{"formula": "Rh0.5Pt0.5", "sg": "Fm-3m", "case": "random mixed crystal", "xc": "r2SCAN meta-GGA", "average first-neighbour Pt–Pt interatomic distance [Å]": 2.76, "average Pt–Rh nearest-neighbor distance [Å]": 2.74, "average first-neighbour Rh–Rh interatomic distance [Å]": 2.72}
{"formula": "In0.208La1.792O3", "sg": "Ia-3", "case": "random alloy", "xc": "r2SCAN meta-GGA", "average In–O nearest-neighbor distance [Å]": 2.31, "average La–O nearest-neighbor distance [Å]": 2.44}
{"formula": "Ag0.125Cu0.875AlS2", "sg": "I-42d", "case": "random mixed crystal", "xc": "r2SCAN meta-GGA", "average Cu–S nearest-neighbor distance [Å]": 2.31, "average Ag–S nearest-neighbor distance [Å]": 2.50}
{"formula": "Sr3V1.75Ti0.25O7", "sg": "I4/mmm", "case": "random mixed crystal", "xc": "r2SCAN+U", "average V–O nearest-neighbor distance [Å]": 1.94, "average Ti–O nearest-neighbor distance [Å]": 1.96}
{"formula": "Cu2Ti0.5La0.5In", "sg": "Fm-3m", "case": "random mixed crystal", "xc": "r2SCAN meta-GGA", "average Cu–Ti nearest-neighbor distance [Å]": 2.69, "average Cu–La nearest-neighbor distance [Å]": 3.02}
{"formula": "AlAs0.246P0.754", "sg": "F-43m", "case": "random mixed crystal", "xc": "r2SCAN meta-GGA", "average Al–P nearest-neighbor distance [Å]": 2.38, "average Al–As nearest-neighbor distance [Å]": 2.44}
{"formula": "CdSnP1.25As0.75", "sg": "I-42d", "case": "random mixed crystal", "xc": "r2SCAN+rVV10", "average Cd–As nearest-neighbor distance [Å]": 2.64, "average Cd–P nearest-neighbor distance [Å]": 2.57, "average Sn–As nearest-neighbor distance [Å]": 2.60, "average Sn–P nearest-neighbor distance [Å]": 2.53}
{"formula": "ZnSnP0.208As1.792", "sg": "I-42d", "case": "random mixed crystal", "xc": "r2SCAN+rVV10", "average Zn–As nearest-neighbor distance [Å]": 2.45, "average Zn–P nearest-neighbor distance [Å]": 2.37, "average Sn–As nearest-neighbor distance [Å]": 2.61, "average Sn–P nearest-neighbor distance [Å]": 2.54}
{"formula": "Cr1.5Nb0.5AlC", "sg": "P6_3/mmc", "case": "random mixed crystal", "xc": "r2SCAN meta-GGA", "average Nb–C nearest-neighbor distance [Å]": 2.12, "average Cr–C nearest-neighbor distance [Å]": 2.02}
{"formula": "Lu2Ru0.25Sn1.75O7", "sg": "Fd-3m", "case": "random mixed crystal", "xc": "r2SCAN meta-GGA", "average Ru–O nearest-neighbor distance [Å]": 2.00, "average Sn–O nearest-neighbor distance [Å]": 2.04}
{"formula": "Sm0.767Hf0.233N", "sg": "Fm-3m", "case": "random mixed crystal", "xc": "r2SCAN meta-GGA", "average Hf–N nearest-neighbor distance [Å]": 2.33, "average Sm–N nearest-neighbor distance [Å]": 2.51}
{"formula": "La3Ir0.5Ta0.5O7", "sg": "Cmcm", "case": "random alloy", "xc": "r2SCAN meta-GGA", "average Ir–O nearest-neighbor distance [Å]": 1.98, "average Ta–O nearest-neighbor distance [Å]": 2.00}
{"formula": "Ta2Ni0.5Si0.5", "sg": "I4/mcm", "case": "random mixed crystal", "xc": "r2SCAN meta-GGA", "average Ta–Ni nearest-neighbor distance [Å]": 2.62, "average Ta–Si nearest-neighbor distance [Å]": 2.65, "average first-neighbour Ni–Ni interatomic distance [Å]": 2.44, "average Ni–Si nearest-neighbor distance [Å]": 2.43, "average first-neighbour Si–Si interatomic distance [Å]": 2.56}
{"formula": "CaPt0.25Ag0.75Sb", "sg": "Pnma", "case": "random mixed crystal", "xc": "r2SCAN meta-GGA", "average Ag–Sb nearest-neighbor distance [Å]": 2.80, "average Pt–Sb nearest-neighbor distance [Å]": 2.68}
{"formula": "LaSc0.25V0.75O3", "sg": "P2_1/c", "case": "random mixed crystal", "xc": "r2SCAN+U", "average V–O nearest-neighbor distance [Å]": 2.02, "average Sc–O nearest-neighbor distance [Å]": 2.08}